According to PET-OMat-S (machine-learned potential), Cu$_3$RuY$_4$ in No. 123 has a unit cell volume (Z = 1) of 165.1 Å³.
At the GGA-PBEsol level, GeTiO3 in P4mm shows a unit cell volume of 61.53 Å³, a number of atoms in the cell of 5 and a volume per atom of 12.31 Å³.
According to r²SCAN, AuGaSn$_3$ in No. 15 has a volume of the unit cell (40 atoms) of 963.2 Å³.
At the r²SCAN level, CsCl-type CsI in No. 221 shows a unit cell volume (2 atoms) of 98.24 Å³.
At the GGA-PBEsol level, TlCl in Pm-3m shows a cell volume V of 53.46 Å³ and a number of formula units Z of 1.
According to MACE-MPA-0 (machine-learned potential), FeLa$_2$O$_6$V in No. 123 has a conventional cell volume (10 atoms) of 124.0 Å³.
At the GGA-PBE level, N$_4$Ti$_7$Zr in No. 38 shows a unit cell volume of 309.4 Å³ and a number of formula units Z of 2.
According to r²SCAN+rVV10, CsGdHgTe3 in Cmcm has a volume of the conventional unit cell of 890.4 Å³ and a number of atoms in the cell of 24.
According to PET-OMat-S (machine-learned potential), T2-Al$_2$C$_2$Mg has a unit cell volume of 57.71 Å³, a number of formula units Z of 1 and a volume per atom of 11.54 Å³.
At the revPBE level, CRe$_2$ in No. 194 shows a conventional cell volume of 70.56 Å³, a number of formula units Z of 2 and a volume per atom of 11.76 Å³.
According to SevenNet-0 (machine-learned potential), CaNi$_2$Sb$_2$ in No. 139 has a unit cell volume of 204.8 Å³ and a number of formula units Z of 2.
At the GGA-PBE level, rock-salt PbTe shows a cell volume (Z = 4) of 281.6 Å³ and a volume per atom of 35.19 Å³.
At the r²SCAN level, CaCd3O4 in Cmmm shows a unit-cell volume of 210.7 Å³ and a number of formula units Z of 2.
At the r²SCAN level, MgO$_6$SiW in No. 149 shows a unit-cell volume (9 atoms) of 84.06 Å³.
At the r²SCAN level, alpha-BiB3O6 in C2 shows a volume of the conventional unit cell of 227.4 Å³ and a number of atoms in the cell of 20.
According to r²SCAN+rVV10, Li2MnSe2 in Pmn21 has a unit-cell volume of 208.3 Å³ and a number of formula units Z of 2.
At the rVV10 level, BrGaS in No. 31 shows a unit cell volume of 155.0 Å³ and a number of atoms in the cell of 6.
According to r²SCAN+U, double perovskite FeMn$_2$O$_6$Re has a unit cell volume of 215.6 Å³ and a number of atoms in the cell of 20.
According to r²SCAN+SOC, ordered Sn$_{0.6}$Ge$_{0.4}$ in No. 44 has a unit cell volume of 602.0 Å³, a number of atoms in the cell of 20 and a volume per atom of 30.10 Å³.
At the r²SCAN level, D019 Ir$_3$Mo shows a unit cell volume (Z = 2) of 115.0 Å³.
According to r²SCAN+U, Mn4O7 in P-1 has a unit cell volume (Z = 2) of 220.2 Å³.
At the MACE-MPA-0 (machine-learned potential) level, AlN$_2$Ti in No. 8 shows a volume of the unit cell (32 atoms) of 339.2 Å³.
At the r²SCAN level, BCoMo in No. 62 shows a volume of the unit cell (12 atoms) of 120.7 Å³.
According to vdW-DF-C09, AgAu$_2$La in No. 139 has a volume of the conventional unit cell (8 atoms) of 168.8 Å³ and a volume per atom of 21.10 Å³.
According to r²SCAN, Ba3FeSb2O6 in P-3m1 (remark: not the ground state) has a volume of the conventional unit cell of 204.9 Å³ and a number of formula units Z of 1.
According to r²SCAN, PtRu$_2$Sc$_3$ in No. 164 has a volume of the unit cell (Z = 2) of 199.1 Å³.
According to r²SCAN, As$_4$Ba$_3$Cu$_2$Mg$_2$ in No. 164 has a unit cell volume (Z = 1) of 285.2 Å³.
According to SevenNet-0+D3(BJ) (machine-learned potential), Hf$_2$O$_8$TiZr in No. 82 has a unit cell volume (24 atoms) of 262.5 Å³.
At the r²SCAN level, CuF$_6$KLi in No. 12 shows a volume of the unit cell of 465.5 Å³ and a number of atoms in the cell of 36.
At the GGA-PBE level, Al in Fm-3m shows a unit-cell volume of 66.05 Å³ and a number of atoms in the cell of 4.
At the MACE-MPA-0 (machine-learned potential) level, SnCSi2O8 in C2 shows a cell volume of 303.5 Å³ and a number of atoms in the cell of 24.
At the GGA-PBEsol level, O3-NaTiS2 in R-3m shows a unit cell volume (hexagonal axes, Z = 3) of 209.9 Å³ and a volume per atom of 17.49 Å³.